First-principles data

HISS gives KAgMnCl6 [P312] a unit-cell volume (9 atoms) of 258.8 Å³.
DFT (LDA) gives HfTiSn [I4mm] a unit-cell volume of 114.2 Å³, a number of formula units Z of 2 and a volume per atom of 19.03 Å³.
DFT (r2SCAN) gives Ba2Mg6Al3 [P-62m] a unit-cell volume (Z = 1) of 318.6 Å³ and a volume per atom of 28.96 Å³.
GFN1-xTB (tight binding) gives cubic aluminum phosphide a unit-cell volume (8 atoms) of 172.0 Å³ and a volume per atom of 21.49 Å³.
r2SCAN+rVV10 gives CrB-type scandium monosilicide a unit-cell volume (8 atoms) of 143.8 Å³.
PET-MAD-S 1.6 (machine-learned potential) gives ordered Si0.5Ge0.125Sn0.375 [Cm] a unit-cell volume of 413.3 Å³, a number of atoms in the cell of 16 and a volume per atom of 25.83 Å³.
MACE-MPA-0+D3(BJ) (machine-learned potential) predicts that strontium pyroantimonate [Cmcm] has a unit-cell volume of 631.5 Å³, a number of atoms in the cell of 44 and a volume per atom of 14.35 Å³.
DFT (r2SCAN) gives Ba2HfTiO6 [Fm-3m] a unit-cell volume of 544.0 Å³ and a number of formula units Z of 4.
DFT (PBEsol) predicts that TaAl [I41/amd] has a unit-cell volume of 131.6 Å³, a number of atoms in the cell of 8 and a volume per atom of 16.45 Å³.
SevenNet-l3i5 (machine-learned potential) predicts that V2CoPd [P4/mmm] has a unit-cell volume of 51.54 Å³ and a number of atoms in the cell of 4.
TM predicts that Hf2TiZrN4 [P2/m] has a unit-cell volume of 89.53 Å³ and a number of formula units Z of 1.
DFT (PBE) gives orthorhombic MnFeP a unit-cell volume of 134.9 Å³, a number of formula units Z of 4 and a volume per atom of 11.24 Å³.
DFT (r2SCAN) predicts that Cu2SnBi [P-6m2] has a unit-cell volume of 80.34 Å³, a number of formula units Z of 1 and a volume per atom of 20.09 Å³.
optB86b-vdW predicts that Y2CBr2 [P-3m1] has a unit-cell volume of 118.2 Å³ and a number of formula units Z of 1.
DFT (LDA) gives HfTi2SiO8 [Pm] a unit-cell volume (12 atoms) of 120.1 Å³ and a volume per atom of 10.01 Å³.
r2SCAN+rVV10 predicts that Cs2Ce2SnSe6 [C2/m] has a unit-cell volume of 790.5 Å³ and a number of atoms in the cell of 22.